Calculated properties

## rock-salt GeTe
r2SCAN meta-GGA results
cell volume V: 213.5 Å³
number of formula units Z: 4

## Ga₆PSb₃As₂ (C2)
PET-OMat-S (machine-learned potential) results
cell volume V: 631.7 Å³
number of formula units Z: 2

## WP (P6₃/mmc)
r2SCAN meta-GGA results
cell volume V (Z = 2): 70.57 Å³

## Zn₃FeAlO₆ (R3m)
r²SCAN+U results
cell volume V (hexagonal axes): 361.7 Å³
number of atoms in the cell: 33
volume per atom: 10.96 Å³

## gamma-InSe (R3m)
PBE+D3(BJ) results
cell volume V (hexagonal axes): 351.5 Å³
number of formula units Z: 6
volume per atom: 29.29 Å³

## Cs (Fm3̄m)
vdW-DF-cx results
cell volume V (4 atoms): 442.3 Å³
volume per atom: 110.6 Å³

## RbNaTe (P4/nmm)
DFT (PBEsol) results
cell volume V: 218.9 Å³
number of atoms in the cell: 6

## InBN₂ (P3m1)
DFT (PBE) results
cell volume V: 42.95 Å³
number of formula units Z: 1

## Tl₂CdBr₂Cl₂ (I4/mmm)
r²SCAN+rVV10 results
cell volume V (Z = 2): 432.0 Å³
volume per atom: 30.86 Å³

## NdAl₂BO₆ (R32)
MACE-MPA-0 (machine-learned potential) results
remark: not the ground state
cell volume V (hexagonal axes): 302.1 Å³
number of atoms in the cell: 30
volume per atom: 10.07 Å³

## Na₈Au₂Te₅Br₂Cl₂₈ (P1̄)
r²SCAN+rVV10 results
cell volume V: 1208 Å³
number of atoms in the cell: 45

## Ta₃Nb₅N₈ (P3m1)
MACE-MPA-0 (machine-learned potential) results
cell volume V (16 atoms): 174.5 Å³